Calculated properties

Ca2MnInO5 [P21]
functional: r2SCAN+U
cell volume V (18 atoms): 225.9 Å³

ScInN2 [P3m1]
functional: PBEsol
cell volume V (4 atoms): 58.81 Å³